PET-OMat-S+D3(BJ) (machine-learned potential) gives TeSePtS6 (Cm) a volume of the unit cell (18 atoms) of 384.3 Å³.
MACE-MPA-0 (machine-learned potential) predicts that monoclinic Cu2Zn3HgB2Se8 (C2, No. 5) has a unit-cell volume (32 atoms) of 679.8 Å³ and a volume per atom of 21.24 Å³.
HSE03 predicts that tetragonal Ni2Al3 (I4/mmm, No. 139) has a unit cell volume (10 atoms) of 125.4 Å³.
PBEsol gives tetragonal ScPb2SbO6 (I4/mmm, No. 139) a unit cell volume (20 atoms) of 265.0 Å³ and a volume per atom of 13.25 Å³.
MACE-MPA-0 (machine-learned potential) predicts that monoclinic La2BiAlO6 (C2/m, No. 12) has a unit cell volume of 280.0 Å³, a number of formula units Z of 2 and a volume per atom of 14.00 Å³.
r²SCAN gives Nb2Cd3Sb3P (R3m) a conventional cell volume (hexagonal axes) of 726.8 Å³ and a number of atoms in the cell of 27.
r²SCAN gives WNiCu2 (Pmmn) a unit-cell volume (8 atoms) of 97.84 Å³.
vdW-DF predicts that trigonal Nb2S2SeTe (P3m1, No. 156) has a unit cell volume of 147.5 Å³, a number of formula units Z of 1 and a volume per atom of 24.58 Å³.
optPBE-vdW predicts that rhombohedral ZnAlPSe (R3m, No. 160) has a unit cell volume (hexagonal axes) of 267.2 Å³ and a number of formula units Z of 3.
HSE06 predicts that tetragonal BeZnGe2N4 (I-4, No. 82) has a unit cell volume of 163.4 Å³ and a number of formula units Z of 2.
optB88-vdW predicts that delta-dinickel silicide has a unit-cell volume (Z = 4) of 133.4 Å³.
PBE predicts that orthorhombic magnesium hydroxide fluoride (Pnma, No. 62) has a unit cell volume (Z = 4) of 151.4 Å³ and a volume per atom of 9.460 Å³.
PBEsol gives monoclinic NiRuSe4 (P21/c, No. 14) a volume of the unit cell of 204.7 Å³ and a number of formula units Z of 2.
optB88-vdW gives cubic YbPdAu4 (F-43m, No. 216) a unit cell volume of 465.8 Å³ and a number of formula units Z of 4.
r²SCAN predicts that rhombohedral Hg4Se3Te (R-3m, No. 166) has a cell volume V (hexagonal axes) of 593.8 Å³ and a number of formula units Z of 3.
PBEsol predicts that rocksalt muriate of potash (Fm-3m, No. 225) has a cell volume V of 243.8 Å³ and a number of atoms in the cell of 8.
PBEsol+D3(BJ) gives monoclinic Rb2Al2As2O (C2/m, No. 12) a volume of the unit cell (14 atoms) of 314.7 Å³.
PBEsol predicts that monoclinic trivanadium tetrasulfide (C2/m, No. 12) has a volume of the unit cell (14 atoms) of 205.1 Å³.
r²SCAN+rVV10 predicts that VCu2Bi (I4/mmm) has a cell volume V of 133.4 Å³ and a number of atoms in the cell of 8.
r²SCAN predicts that orthorhombic La3RhAu (Cmcm, No. 63) has a unit cell volume (Z = 4) of 601.5 Å³ and a volume per atom of 30.08 Å³.
r²SCAN predicts that rhombohedral Na5Ca2N (R-3m, No. 166) has a conventional cell volume (hexagonal axes) of 1512 Å³, a number of atoms in the cell of 48 and a volume per atom of 31.49 Å³.
HSE06 predicts that KZn2AlO4 (I-42m) has a cell volume V of 201.9 Å³, a number of atoms in the cell of 16 and a volume per atom of 12.62 Å³.
vdW-DF3-opt1 gives hexagonal TaW2 (P63/mmc, No. 194) a volume of the conventional unit cell of 205.9 Å³, a number of formula units Z of 4 and a volume per atom of 17.16 Å³.
MACE-MPA-0 (machine-learned potential) predicts that orthorhombic Ni3Ag2CuSn2 (Pmm2, No. 25) (remark: doubtful: it relaxed to a cell whose proportions differ from the given one's by over 8%) has a volume of the unit cell (8 atoms) of 121.5 Å³ and a volume per atom of 15.19 Å³.
CAM-B3LYP predicts that rhombohedral AlBAs2 (R3m, No. 160) has a unit cell volume (hexagonal axes) of 216.9 Å³, a number of atoms in the cell of 12 and a volume per atom of 18.07 Å³.
r²SCAN gives cubic Np3As4 (I-43d, No. 220) a volume of the conventional unit cell (Z = 4) of 652.4 Å³.
MACE-MPA-0 (machine-learned potential) predicts that tetragonal LaTiO (P4/nmm, No. 129) has a cell volume V of 105.9 Å³, a number of atoms in the cell of 6 and a volume per atom of 17.65 Å³.
PET-MAD-S 1.6 (machine-learned potential) gives CdTiCSe (Pmm2) a unit cell volume of 79.21 Å³, a number of atoms in the cell of 4 and a volume per atom of 19.80 Å³.
AM05 predicts that tetragonal germanium disulphide (I-42d, No. 122) has a volume of the unit cell (12 atoms) of 297.7 Å³.
vdW-DF-C09 gives rocksalt caesium chloride a unit cell volume of 319.7 Å³ and a number of atoms in the cell of 8.
r²SCAN predicts that tetragonal MnHfN2 (I41/amd, No. 141) has a unit-cell volume of 180.6 Å³, a number of formula units Z of 4 and a volume per atom of 11.29 Å³.
r²SCAN gives monoclinic Y4Mg3Co2 (P2/m, No. 10) a cell volume V of 218.6 Å³, a number of formula units Z of 1 and a volume per atom of 24.29 Å³.